DFT results

Crystal, Space group, Method, Remark, Result
RbPbTlBr6, P312, PET-OMAD-S (machine-learned potential), -, conventional cell volume 352.5 Å³; number of atoms in the cell 9
SrTa2O6, P-31m, DFT-PBE, -, cell volume 133.2 Å³; number of formula units Z 1; volume per atom 14.80 Å³
rhombohedral cesium bismuth niobium chloride Cs4BiNbCl12, #166, MACE-MPA-0 (machine-learned potential), doubtful: it relaxed to a cell whose proportions differ from the given one's by over 8%, unit cell volume (hexagonal axes) 2141 Å³; number of atoms in the cell 54
tetragonal TaMoRu4Pt2 intermetallic, #139, DFT-r2SCAN, -, volume of the conventional unit cell 232.5 Å³; number of formula units Z 2; volume per atom 14.53 Å³
tetragonal copper titanium selenide Cu4TiSe4, #121, DFT-HSE06, -, volume of the unit cell (18 atoms) 364.9 Å³
monoclinic Li2Al2SeTe3, #5, DFT-r2SCAN, -, unit cell volume 452.9 Å³; number of atoms in the cell 16
tetragonal SrHfO3, #140, DFT-PBEsol, -, unit-cell volume (Z = 4) 270.1 Å³; volume per atom 13.50 Å³
NiCu3, R-3m, DFT-r2SCAN, -, "unit cell volume (hexagonal axes, 12 atoms) 133.7 Å³"
rhombohedral magnesium gallium selenide Mg3Ga2Se6, #146, DFT-r2SCAN, -, volume of the conventional unit cell (hexagonal axes) 875.8 Å³; number of formula units Z 3
cubic titanium palladium silicide TiPdSi, #216, DFT-PBEsol, -, volume of the conventional unit cell 196.2 Å³; number of atoms in the cell 12
Mg2SnN, P63/mmc, DFT-r2SCAN, -, unit cell volume (8 atoms) 135.1 Å³; volume per atom 16.89 Å³
triclinic palladium selenide Pd3Se8, #1, DFT-r2SCAN, -, volume of the unit cell (Z = 4) 1149 Å³
trigonal Nb2CI2, #164, r2SCAN+D4, -, conventional cell volume (Z = 1) 108.0 Å³
rhombohedral La2PtAu intermetallic, #160, DFT-r2SCAN, -, volume of the unit cell (hexagonal axes) 345.7 Å³; number of atoms in the cell 12; volume per atom 28.81 Å³
trigonal BaSr2FeSn2O9, #164, DFT-HSE06, -, unit cell volume 194.3 Å³; number of formula units Z 1; volume per atom 12.95 Å³
monoclinic Au8Ag3 intermetallic, #12, DFT-r2SCAN, -, volume of the unit cell 384.1 Å³; number of formula units Z 2; volume per atom 17.46 Å³
tetragonal tantalum niobium germanide TaNb2Ge2, #127, PET-OMAD-S (machine-learned potential), -, conventional cell volume (10 atoms) 162.8 Å³
cubic Ga4Sb3P, #215, DFT-r2SCAN, -, conventional cell volume 212.2 Å³; number of formula units Z 1
BaW2S7, C2, r2SCAN+rVV10, -, volume of the conventional unit cell 659.4 Å³; number of atoms in the cell 20
orthorhombic hafnium tungsten oxide HfWO5, #38, MACE-MPA-0 (machine-learned potential), -, unit cell volume 205.4 Å³; number of atoms in the cell 14
monoclinic tungsten arsenide WAs2, #12, DFT-PBEsol, -, cell volume 200.2 Å³; number of formula units Z 4; volume per atom 16.68 Å³
tetragonal HfAu2 intermetallic, #139, DFT-r2SCAN, -, cell volume V (6 atoms) 110.1 Å³; volume per atom 18.35 Å³
W2Mn4GeSi, P4/mmm, MACE-MPA-0 (machine-learned potential), -, unit cell volume (8 atoms) 98.91 Å³
hexagonal strontium ruthenium germanide SrRuGe3, #194, MACE-MPA-0 (machine-learned potential), -, unit cell volume 201.0 Å³; number of formula units Z 2; volume per atom 20.10 Å³
ScNiRh2B, P4/mmm, DFT-r2SCAN, -, unit cell volume (5 atoms) 64.80 Å³
orthorhombic lead bismuth niobium oxide Pb2BiNbO6, #38, DFT-PBE, doubtful, volume of the unit cell (Z = 2) 362.3 Å³; volume per atom 18.11 Å³
monoclinic potassium barium nickel phosphide K2BaNi2P2, #12, r2SCAN+rVV10, -, cell volume 329.1 Å³; number of atoms in the cell 14
monoclinic copper lead oxide Cu2PbO2, #15, SevenNet-0 (machine-learned potential), -, cell volume V (Z = 4) 309.7 Å³
rhombohedral indium selenide In3Se, #166, r2SCAN+rVV10, -, cell volume (hexagonal axes) 313.6 Å³; number of atoms in the cell 12
tetragonal potassium palladium chloride K2PdCl4, #123, DFT-r2SCAN, -, volume of the unit cell (7 atoms) 203.5 Å³; volume per atom 29.07 Å³
monoclinic scandium tin sulfide Sc2SnS4, #12, DFT (LDA), -, unit-cell volume (Z = 2) 310.1 Å³
HfZr2Fe4Co5, P1, DFT-PBEsol, -, unit cell volume (Z = 1) 154.5 Å³